With r²SCAN, we obtain for CoIr2 (space group I4/mmm) an interband ε2 (3 eV) of 17 and an interband ε2 (5 eV) of 6.6.
Calculations on Al₂Ag₁₀Sr (space group Fmmm, orthorhombic) with r²SCAN yield a reflectance (450 nm) of 74 %, a reflectance (550 nm) of 78 %, a reflectance (633 nm) of 80 % and a reflectance (650 nm) of 80 %.
Calculations on Y2NiPt (space group Pmc21) with r²SCAN yield a shear modulus of 26.8 GPa, a Young's modulus of 73.6 GPa, a Poisson ratio of 0.37, a density of 8.46 g/cm³, a hydrostatic bulk modulus of 94.2 GPa and a universal anisotropy index of 1.2.
With r²SCAN, we obtain for MnPd4Al (space group Cmmm) a formation energy of -0.6 eV/atom.